DFT results

rock-salt TiN (Fm-3m)
functional: DFT (LDA)
a-axis length: 4.172 angstrom
experiment: a = 4.23 Å